Calculated properties

Task: estimate the r2SCAN+rVV10 result for NaCaAs (F-43m).
Answer: energy separation between the two highest valence bands 0.00 eV

Q: What does r2SCAN+rVV10 give for C20H15NS (P2_1)?
A: The energy separation between the two highest valence bands is 0.00 eV.

Q: What does DFT-r2SCAN give for NaLuPdO3 (C2/m)?
A: The energy separation between the two highest valence bands is 0.27 eV.

Q: What does r2SCAN+rVV10 give for ordered KI0.25Br0.75 (Pm-3m)?
A: The energy separation between the two highest valence bands is 0.00 eV.

Task: estimate the DFT-r2SCAN result for Bi4Ti3O12 (Aea2).
Answer: energy separation between the two highest valence bands 0.00 eV

Task: estimate the r2SCAN+rVV10 result for AgBiSe2 (P-3m1).
Answer: energy separation between the two highest valence bands 0.96 eV

Q: What does r2SCAN+rVV10 give for CuC8H16S4Br (I4)?
A: The energy separation between the two highest valence bands is 0.68 eV.

Q: What does r2SCAN+rVV10 give for SrB2Se6 (Cmce)?
A: The energy separation between the two highest valence bands is 0.26 eV.